We ran PET-MAD-S 1.6 (machine-learned potential) on GaInAsSb (space group R3m) and found that its cell volume (hexagonal axes) is 343.7 Å³ and its number of formula units Z is 3.
We ran r²SCAN on Cs2KOF (space group P-1, No. 2) and found that its cell volume (10 atoms) is 281.1 Å³.
When PtSnO4 (space group I4_1md, No. 109) is calculated with r²SCAN, the cell volume is 275.8 Å³ and the number of formula units Z is 4.
We ran MACE-MPA-0 (machine-learned potential) on NiPO4 (space group I4_1md, No. 109) and found that its cell volume is 213.0 Å³ and its number of formula units Z is 4.
We ran GGA-PBE on CdP (space group Pbca, No. 61) and found that its cell volume (16 atoms) is 352.6 Å³ and its volume per atom is 22.04 Å³.
When ZnMn4O5 (space group I-4) is calculated with PBE+U, the cell volume (20 atoms) is 271.6 Å³.
We ran MS2 on Sn2InTaO6 (space group P4/mmm, No. 123) and found that its cell volume (Z = 1) is 135.8 Å³.
When YbPtAs (space group P63/mmc) is calculated with r²SCAN, the cell volume is 245.5 Å³, the number of formula units Z is 4 and the volume per atom is 20.46 Å³.
We ran GGA-PBEsol on ZrNi3Zn2 (space group P-3m1, No. 164) and found that its cell volume is 155.4 Å³, its number of formula units Z is 2 and its volume per atom is 12.95 Å³.
When InGaSSe (space group Cm, No. 8) is calculated with PET-OMAD-S+D3(BJ) (machine-learned potential), the cell volume (16 atoms) is 377.6 Å³ and the volume per atom is 23.60 Å³.
When CaNi2Zn2 (space group I4/mmm, No. 139) is calculated with GGA-PBEsol, the cell volume (10 atoms) is 158.7 Å³ and the volume per atom is 15.87 Å³.
When AlNbO4 (space group Pnc2) is calculated with Hartree-Fock, the cell volume is 119.8 Å³ and the number of atoms in the cell is 12.
When TiRu2P3 (space group R-3m, No. 166) is calculated with r2SCAN+rVV10, the cell volume (hexagonal axes, 18 atoms) is 263.0 Å³ and the volume per atom is 14.61 Å³.
When C36H30As2N2O4Pd (space group P-1, No. 2) is calculated with r2SCAN+rVV10, the cell volume is 773.2 Å³ and the number of formula units Z is 1.
We ran GGA-PBEsol on TiNb3CN3 (space group P4/mmm, No. 123) and found that its cell volume (8 atoms) is 82.87 Å³.
When sinoite (Si2ON2) is calculated with LDA, the cell volume is 234.8 Å³ and the number of formula units Z is 4.
When tetragonal H4NI is calculated with LDA, the cell volume (12 atoms) is 146.0 Å³.
When SmPdGe (space group Pnma) is calculated with r²SCAN, the cell volume is 243.4 Å³ and the number of formula units Z is 4.
When C18H10Te4 (space group P-1, No. 2) is calculated with r2SCAN+D3(BJ), the cell volume is 415.5 Å³ and the number of formula units Z is 1.
We ran GGA-PBEsol on Pb3STeSe (space group Cmcm) and found that its cell volume (Z = 4) is 703.4 Å³ and its volume per atom is 29.31 Å³.
We ran r2SCAN+U on Na3Ag3CuCl8 (space group C2/m, No. 12) and found that its cell volume (Z = 2) is 679.8 Å³.
When B2 ZrRu is calculated with r²SCAN, the cell volume is 34.63 Å³, the number of formula units Z is 1 and the volume per atom is 17.32 Å³.
When Ca4Zr4TiGe7O28 (space group P1, No. 1) is calculated with r²SCAN, the cell volume is 594.9 Å³ and the number of formula units Z is 1.
We ran r2SCAN+rVV10 on Ti3Se2S4 (space group P3m1, No. 156) and found that its cell volume (Z = 1) is 181.9 Å³ and its volume per atom is 20.21 Å³.